First-principles data

Cs3TmF6 in P-1 by r2SCAN shifted to the HSE06 gap (remark: 4f levels left out) → direct-transition absorption onset at α = 1 × 10⁴ cm⁻¹ 8.40 eV, calculated onset energy in excess of the band gap Eg 0.22 eV, direct-transition absorption onset at α = 10 × 10⁴ cm⁻¹ 9.50 eV, linear absorption coefficient (direct transitions, 589 nm) 0.00 per μm, maximum theoretical PV efficiency for a 0.5-micrometer-thick absorber (direct absorption only) 0.0 %
rhombohedral Hf2Nb2C3 in R-3m, no. 166, spin-orbit: if heavy by the bands' velocities (r2SCAN, with PBEsol's spin-orbit correction) → plasma frequency ωp (r²SCAN, with any spin-orbit correction) 3.79 eV
hexagonal Sc3SnN2(10-10) in P6_3/mmc, no. 194 by r2SCAN+rVV10 → E_vac − EF 3.15 eV
CuGa3As2Se2 in P-4m2, at 4.5 GPa by OFR2 → mean atomic volume 20.8 A^3/atom
tetragonal Zr4CoSn in P4/mcc, no. 124 by r²SCAN → average QTAIM atomic volume of Zr 19.2 Å3, average QTAIM atomic volume of Co 20.8 Å3, average QTAIM atomic volume of Sn 27.7 Å3
rhombohedral Zr2Pd3Au3 in R32, no. 155 by r²SCAN → ρλ figure of merit along the worst transport axis 18.2 ×10⁻¹⁶ Ω m²
tetragonal Rh2VSn in I4/mmm, no. 139, neutral Rh vacancy (Vac(Rh)), Rh-rich by r²SCAN → formation energy before relaxation 2.08 eV, change in net magnetisation 0.0 μB
tetragonal Ta2Nb5 in I4/mmm, no. 139 by r²SCAN → bulk modulus K 183 GPa
Pb0.5Ca0.5TiO3/LaSc0.75Al0.25O3 interface, (001) orientation, at the in-plane lattice constant of Pb0.5Ca0.5TiO3 by a dielectric-dependent hybrid + spin-orbit coupling (remark: this method failed a lab check: barrier for electrons) → electron barrier from the first layer into the second layer 2.603 eV
trigonal Cs2PtC2 in P-3m1, no. 164, H in an interstitial position (H(i)) by r2SCAN with HSE06 band edges → (+1/0) thermodynamic transition level above the valence band edge 0.50 eV, donor ionization energy (+1/0) 1.43 eV, acceptor ionization energy (0/-1) 1.32 eV, (0/-1) thermodynamic transition level below the conduction band edge 0.61 eV
rhombohedral MgLa2TiO6 in R-3, no. 148 by B3LYP → calculated Eg 5.19 eV
rutile germania in P4_2/mnm, no. 136, electrons by r2SCAN + spin-orbit coupling → Seebeck coefficient α for a doping density of 1e+18/cm³ at 900 K -468 uV/K, Seebeck coefficient α for a doping density of 1e+19/cm³ at 900 K -274 uV/K, Seebeck coefficient α for a doping density of 1e+20/cm³ at 900 K -108 uV/K